Calculated properties

With DFT-r2SCAN, we obtain for tetragonal Sc₄TiN₅ [I4/m] a volume of the unit cell of 218.0 Å³, a number of atoms in the cell of 20 and a volume per atom of 10.90 Å³.
With PET-OMAD-S (machine-learned potential), we obtain for Hf3ZrN4 [Pmm2] a volume of the unit cell of 91.51 Å³ and a number of formula units Z of 1.
Calculations on orthorhombic ordered Ge₀.₂₅Si₀.₇₅ [Pmmn] with DFT-PBEsol yield a volume of the unit cell of 165.1 Å³, a number of atoms in the cell of 8 and a volume per atom of 20.64 Å³.
Calculations on LaYAl2O6 [Pbcm] with DFT-r2SCAN yield a volume of the unit cell (Z = 4) of 422.8 Å³ and a volume per atom of 10.57 Å³.
With r2SCAN+rVV10, we obtain for monoclinic lithium titanyl arsenate [P2₁/c] a volume of the unit cell (Z = 4) of 375.4 Å³.
With DFT-r2SCAN, we obtain for zinc-blende AlP [F-43m] a volume of the unit cell of 164.7 Å³ and a number of atoms in the cell of 8.
Calculations on Ti7Ni [I4/mmm] with MACE-MPA-0 (machine-learned potential) yield a volume of the unit cell of 255.5 Å³, a number of formula units Z of 2 and a volume per atom of 15.97 Å³.
Calculations on monoclinic ordered BeZnTe₀.₅S₁.₅ [Pm] with SevenNet-l3i5+D3(BJ) (machine-learned potential) yield a volume of the unit cell (8 atoms) of 148.7 Å³ and a volume per atom of 18.58 Å³.
With PET-OMat-S (machine-learned potential), we obtain for triclinic La₂Y₃PdPt [P1̄] a volume of the unit cell of 398.7 Å³ and a number of formula units Z of 2.
With r2SCAN+rVV10, we obtain for monoclinic HfZrPtSe₆ [Cm] a volume of the unit cell (18 atoms) of 434.5 Å³ and a volume per atom of 24.14 Å³.
With DFT-r2SCAN, we obtain for monoclinic CaGd₄O₇ [C2/m] a volume of the unit cell (Z = 4) of 718.1 Å³.
With DFT-PBEsol, we obtain for tetragonal LaYInGa [P4mm] a volume of the unit cell (4 atoms) of 102.2 Å³.